Lu2S2Se (Immm) | WC | unit cell volume (10 atoms) 248.6 Å³
BaPbHgO2Br2 (Cm) | DFT (PBEsol) | unit cell volume 339.5 Å³ | number of atoms in the cell 14
Ca2TaSnO6 (P4/mmm) | MACE-MPA-0 (machine-learned potential) | unit cell volume (Z = 1) 134.7 Å³
WRh (P4/mmm) | r2SCAN meta-GGA | unit cell volume (Z = 1) 29.39 Å³ | volume per atom 14.69 Å³
HfAu2 (I4/mmm) | OFR2 | unit cell volume (Z = 2) 107.6 Å³ | volume per atom 17.93 Å³
NiAuCu2 (R3m) | r²SCAN+rVV10 | unit cell volume (hexagonal axes, Z = 3) 154.4 Å³
Fe5AlSi4 (P4/mmm) | r2SCAN meta-GGA | unit cell volume (10 atoms) 103.6 Å³
PbSi2O6 (P-31m) | r²SCAN+rVV10 | unit cell volume 86.76 Å³ | number of formula units Z 1 | volume per atom 9.640 Å³
ilmenite NaBiO3 (R-3) | DFT (PBE) | unit cell volume (hexagonal axes) 453.6 Å³ | number of atoms in the cell 30
LaRh2Te2 (I4/mmm) | r2SCAN meta-GGA | unit cell volume 228.6 Å³ | number of atoms in the cell 10 | volume per atom 22.86 Å³
CoReSe4 (Cmmm) | DFT-LDA | unit cell volume (Z = 2) 230.9 Å³
D022 VAl3 (I4/mmm) | DFT (PBE) | unit cell volume (Z = 2) 117.4 Å³
BeCd4Se5 (I-4) | PBEsol+D3(BJ) | unit cell volume (Z = 2) 492.7 Å³ | volume per atom 24.64 Å³
CdAl4As4Se (Cm) | TM | unit cell volume 471.0 Å³ | number of formula units Z 2
hcp Sc (P63/mmc) | r2SCAN meta-GGA | unit cell volume (2 atoms) 49.97 Å³
ScNi3B2 (P6/mmm) | HSE06 hybrid DFT | unit cell volume 61.74 Å³ | number of atoms in the cell 6
Gd2TiO5 (P21/c) | r2SCAN meta-GGA | unit cell volume (32 atoms) 460.2 Å³
PbGa2 (I4/mmm) | HSE06 hybrid DFT | unit cell volume (Z = 2) 137.6 Å³
CrCu3 (Fm-3m) | MS-PBEl (remark: not the ground state) | unit cell volume (16 atoms) 198.8 Å³
Ru2NiSn3 (Cmmm) | PET-OMat-S (machine-learned potential) | unit cell volume (12 atoms) 229.9 Å³ | volume per atom 19.16 Å³
trinickel diborate kotoite | r²SCAN+U | unit cell volume (22 atoms) 200.9 Å³ | volume per atom 9.130 Å³
VCrFe5 (I4mm) | r2SCAN meta-GGA (remark: doubtful) | unit cell volume (Z = 2) 165.1 Å³ | volume per atom 11.79 Å³
AgIn2PS2 (I-4m2) | MACE-MPA-0 (machine-learned potential) | unit cell volume 308.4 Å³ | number of formula units Z 2
WVC2 (P-6m2) | r2SCAN meta-GGA | unit cell volume 45.30 Å³ | number of formula units Z 1 | volume per atom 11.32 Å³
KRbCu2ZrTe4 (P2) | SG4 | unit cell volume (9 atoms) 269.7 Å³
CrPoI (P21/m) | r²SCAN+rVV10 | unit cell volume (6 atoms) 184.3 Å³
cubic cadmium(II) sulfide (F-43m) | r2SCAN meta-GGA | unit cell volume (8 atoms) 202.4 Å³ | volume per atom 25.31 Å³
ScGeBiTe4 (R3m) | rev-vdW-DF2 | unit cell volume (hexagonal axes) 641.6 Å³ | number of atoms in the cell 21
La4BiSbSe2 (P2/m) | SevenNet-l3i5 (machine-learned potential) | unit cell volume 257.2 Å³ | number of formula units Z 1
CoFePt3Ni3 (P-4m2) | EAM (force field) | unit cell volume (8 atoms) 97.34 Å³
sodium hexafluoroindate (Fm-3m) | DFT-LDA | unit cell volume 570.7 Å³ | number of atoms in the cell 40
Ag2ZnSnTe3S (Cm) | HSE06+D3 | unit cell volume (Z = 2) 451.5 Å³